Computed values

crystal; symmetry; case; functional; result
C(111) (Fd-3m)/InP(111)A (F-43m), coincidence cell 4; -; -; r²SCAN+rVV10; "closest atomic contact across the interface 1.88 Å; dipole potential step across the interface -0.445 eV"
Pd3IrTe8; C2/m; -; r²SCAN+rVV10; "lightness (L*) 85; redness (a*) -1; b* value 3; CIE 1976 a,b chroma 3"
rhombohedral bismuth(III) iodide; -; V_Bi center; r²SCAN+rVV10 with HSE06 band edges; "number of unpaired electrons per defect of charge +1 0.00; number of unpaired electrons per defect of charge 0 1; number of unpaired electrons per defect of charge -1 0.00; number of unpaired electrons per defect of charge -3 0.00"
NbAu4; I4/mmm; -; r2SCAN; E_f -0.10 eV per atom